Rb₂NaAgTiTe₄ (space group No. 21) by MACE-MPA-0+D3(BJ) (machine-learned potential) -> lowest optical phonon frequency at Γ (imaginary shown as negative) 17.19 cm-1